Computed values

GeSiN₂O (space group Cc) was studied in PBE, where its unit cell volume (Z = 4) equals 263.3 Å³. LaFCl₂ (space group R3m) was studied in PBEsol+D3 (remark: doubtful: it relaxed to a cell whose proportions differ from the given one's by over 8%), where its conventional cell volume (hexagonal axes) equals 263.5 Å³ and its number of atoms in the cell equals 12. In4P3As (space group P3m1) was studied in MS0, where its volume of the unit cell (8 atoms) equals 212.6 Å³. Within vdW-DF-cx, GeSb₂Se₄ (space group R3m) is found to have a conventional cell volume (hexagonal axes, Z = 3) of 531.2 Å³ and a volume per atom of 25.30 Å³. AuCrS₄ (space group P2/m) was studied in HSE06, where its cell volume (6 atoms) equals 117.4 Å³. Pt₂Ga (space group P6̄2m) was studied in rSCAN, where its volume of the unit cell (Z = 3) equals 134.3 Å³. Within r2SCAN+U, Rb2KUO4 (space group C2/m) is found to have a unit cell volume (16 atoms) of 297.4 Å³. KMgSb (space group P4/nmm) was studied in LDA, where its unit cell volume equals 177.9 Å³ and its number of formula units Z equals 2. MgZnO₂ (space group P6̄m2) was studied in PBEsol, where its unit cell volume equals 44.77 Å³, its number of formula units Z equals 1 and its volume per atom equals 11.19 Å³. HfSeTe (space group C2) was studied in rev-vdW-DF2 (remark: doubtful: it relaxed to a cell whose proportions differ from the given one's by over 8%), where its unit cell volume equals 346.0 Å³, its number of formula units Z equals 4 and its volume per atom equals 28.84 Å³. HfSnS₄ (space group P3̄m1) was studied in r2SCAN+rVV10, where its unit cell volume (6 atoms) equals 135.7 Å³ and its volume per atom equals 22.62 Å³. Within r²SCAN, ScZr2P (space group Cmcm) is found to have a cell volume V of 323.7 Å³ and a number of atoms in the cell of 16. CsO₂Cl (space group Cmcm) was studied in PET-MAD-S 1.6 (machine-learned potential), where its cell volume (16 atoms) equals 362.6 Å³. SrSnS3 (space group R3m) was studied in rev-vdW-DF2, where its cell volume (hexagonal axes, 15 atoms) equals 361.8 Å³. Within optPBE-vdW, MgCu2-type ScNi₂ is found to have a conventional cell volume of 332.0 Å³ and a number of formula units Z of 8. Within PBEsol, Cu₄AgPd₂In₃Sn₂ (space group Cm) is found to have a unit cell volume (24 atoms) of 450.0 Å³. Within PBEsol, ScInN₂ (space group Cmmm) is found to have a volume of the conventional unit cell of 286.3 Å³ and a number of formula units Z of 6. Ba2SrY3Ag3In3 (space group Imm2) was studied in r²SCAN, where its volume of the unit cell equals 712.1 Å³, its number of formula units Z equals 2 and its volume per atom equals 29.67 Å³. ThCr2Si2-type BaRh₂As₂ (space group I4/mmm) was studied in r²SCAN, where its cell volume (10 atoms) equals 214.0 Å³. Within r2SCAN+rVV10, ZrPt₂Se₄Te₂ (space group P3m1) is found to have a volume of the unit cell of 216.4 Å³, a number of formula units Z of 1 and a volume per atom of 24.04 Å³. EuZnAl3 (space group F222) was studied in r²SCAN, where its volume of the conventional unit cell (20 atoms) equals 406.9 Å³. InPS₄ (space group I4̄) was studied in r2SCANh, where its unit cell volume equals 298.6 Å³ and its number of formula units Z equals 2. Mg₄Al₃Ru(HPO₄)₄(PO₄)₄·8H₂O (space group P1) was studied in r²SCAN, where its cell volume V equals 743.3 Å³ and its number of atoms in the cell equals 76. MgAgP (space group P4/nmm) was studied in PET-OMAD-S (machine-learned potential), where its unit-cell volume equals 103.7 Å³ and its number of atoms in the cell equals 6. Within r2SCAN+rVV10, Dy₁₂C₆I₁₇ (space group C2/c) is found to have a cell volume of 4257 Å³ and a number of formula units Z of 4. Within r2SCAN+D4, tetragonal WO₃ (space group P4/ncc) is found to have a unit cell volume (Z = 4) of 214.2 Å³. Within r2SCAN+D4, H₂BrClO₅ (space group Cm) is found to have a conventional cell volume (Z = 2) of 260.6 Å³. Within r²SCAN, Pt9Zn2Ga (space group P4/mmm) is found to have a volume of the conventional unit cell of 178.0 Å³ and a number of formula units Z of 1. Within LDA, zinc-blende SiGe is found to have a unit-cell volume of 164.7 Å³ and a number of formula units Z of 4. Within r²SCAN, PbTi₃O₇ (space group P2₁/m) is found to have a cell volume of 267.7 Å³ and a number of formula units Z of 2. Nb₄Si₃ (space group C2/c) was studied in r²SCAN, where its cell volume V equals 2216 Å³ and its number of formula units Z equals 20. Within r²SCAN, BaAg₂InSe₄ (space group I4̄2m) is found to have a cell volume (16 atoms) of 438.6 Å³ and a volume per atom of 27.41 Å³.